Calculated properties

Formula, Space group, Case, Theory, Remark, Result
Ba2BiNbO6, R-3, -, DFT (r2SCAN), -, net moment 0.00 μB/atom
SrCaNF, R3m, F vacancy, r²SCAN with HSE06 band edges, -, emission width at 300 K (electron capture at charge +1) 0.42 eV
nickel copper silicide Ni2CuSi4, #166, -, DFT (r2SCAN), -, net moment 0.00 μB/atom
(1 0 1)-oriented intermetallic YCoGa5 surface, #123, "outermost layer Y, subsurface Ga and, on the other side, outermost layer Ga, subsurface Ga and CoGa", DFT (r2SCAN), -, mean surface energy 1.36 J/m²; mean tensile surface stress averaged over directions 2.0 N/m
cristobalite SiO2, #92, -, DFT (r2SCAN), -, mean longitudinal polar phonon 104 meV
cesium magnesium hydride CsMgH3, #166, "V(Mg), equilibrated with the material's decomposition phases, lattice site 6c (0, 0, 0.38)", r²SCAN with HSE06 band edges, -, formation energy with Fermi level at valence band top (charge +2) -1.38 eV; formation energy with Fermi level at valence band top (charge +1) 1.23 eV; formation energy with Fermi level at valence band top (charge 0) 2.08 eV; formation energy with Fermi level at valence band top (charge -2) 7.55 eV
AlSi2P, R3m, -, r²SCAN+rVV10, -, energy of formation -0.28 eV/atom
C26H16Se2, #14, -, HSE06+D3, -, calculated smallest direct gap 2.881 eV
SrRu2GeN, Cmcm, -, DFT (r2SCAN), -, elastic constant (C44) 58.9 GPa; elastic constant (C55) 80.5 GPa; elastic constant (C66) 70.3 GPa
cubic CuI (110) with a cubic TmAu (110) overlayer, -, -, r²SCAN+rVV10, this method failed a lab check: work of separation, work of separation 1.25 J/m²
francium americium oxide Fr4AmO4, #12, -, r²SCAN+rVV10, -, hole mass (along b) 0.49 m_e
LaCuGe, P-6m2, -, DFT (r2SCAN), -, field gradient Vzz (La) -7.60 ×10²¹ V/m²; field gradient's asymmetry (La) 0.00; quadrupole coupling size (La) 37.9 MHz; highest NQR line (La) 8.11 MHz; field gradient Vzz (Cu) 9.39 ×10²¹ V/m²; field gradient's asymmetry (Cu) 0.00
C26H32N4O8Zn, #2, -, r²SCAN+rVV10, -, gap slope with pressure -102 meV/GPa; calculated gap slope with log volume 1.61 eV; calculated least direct gap slope with log volume 1.49 eV; hydrostatic bulk modulus 15.8 GPa
magnesium cobalt fluoride MgCoF6, #163, -, r²SCAN+U, -, largest spin moment within a sphere 0.88 μB; best other order less best altermagnet -0.4 meV per magnetic atom
ReMoBiNaO8, #82, -, r²SCAN+U, -, calculated band gap 0.74 eV
potassium aluminum arsenide K3AlAs2, #2, -, r²SCAN+rVV10 shifted to the HSE06 gap, -, calculated onset above band gap 0.28 eV; onset of direct absorption at 10 per μm 2.63 eV; direct absorption at 589 nm 5.3 per μm; efficiency of an ideal solar cell 0.5 μm thick by direct absorption 23.9 %
(1 0 1)-oriented Zn4MgCa2ON4 surface, #11, -, DFT (r2SCAN), -, surface energy 0.94 J/m2
Y6BS5, #12, "S(i)⁰, cell size N_atoms = 36", hybrid DFT (HSE06), -, density of states within about 0.4 eV of the Fermi level 0.280 states/eV per atom
intermetallic Y12Fe2In3, #139, -, DFT (r2SCAN), -, largest spin moment within a sphere 2.42 μB
Mg3Rh3Ga2, Immm, -, DFT (r2SCAN), -, resistivity times mean free path along worst axis 26.4 ×10⁻¹⁶ Ω m²
Sm3TlC, Pm-3m, electrons, r²SCAN + spin-orbit coupling, "The undoped crystal's own electrons and holes change the coefficient by 10 μV/K or more up to 10²⁰ per cm³ at 300 K, up to 10²¹ at 600 K and up to 10²¹ at 900 K, and the second set's often at heavier doping and lower temperature too. Those values, of which some even have their sign reversed, hang on the overlap, and on giving electrons and holes the same relaxation time. r2SCAN can close a real gap. In the DFT code and without spin-orbit coupling, HSE06 gives these bands no gap", Seebeck coefficient at 300 K (doping 1e+18 per cm³) 18 μV/K; Seebeck coefficient at 300 K (doping 1e+19 per cm³) 17 μV/K; Seebeck coefficient at 300 K (doping 1e+20 per cm³) 4 μV/K; Seebeck coefficient at 300 K (doping 1e+21 per cm³) -52 μV/K
yttrium hafnium nitride Y4HfN5, #79, "(1 1 0) facet, outermost layer Y, subsurface N", DFT (r2SCAN), -, surface energy 1.86 J/m2
rubidium dysprosium sulfide RbDyS2, #166, Tm(Dy), r²SCAN+rVV10 with HSE06 band edges, -, unpaired electrons outside 4f shells (charge +1) 1; unpaired electrons outside 4f shells (charge 0) 0.00
hafnium zirconium oxide HfZrO4, #115, -, DFT (r2SCAN), -, refractive indices for light polarised (across c) 2.253; refractive indices for light polarised (along c) 2.133